DFT results

* Co2GePSr (I4mm, No. 107): PBEsol+DMFT Sommerfeld coefficient γ 8.340 mJ/(mol K²)
* Ti5WRu4 (P4/mmm), at 2 GPa: PBEsol+DMFT Sommerfeld coefficient γ 12.89 mJ/(mol K²)
* S2Sr (I4/mcm, No. 140): PBEsol S(298.15 K) 97.53 J/(mol K)
* BaSrNi2As4 (Amm2): r2SCAN distance to the convex hull 21 meV/atom, cohesive energy 3.88 eV atom⁻¹, electronic density of states at the Fermi level N(E_F) 0.35 per eV per atom, unenhanced Sommerfeld coefficient γ 6.56 mJ/(mol K²), mass density 6.40 g/cm3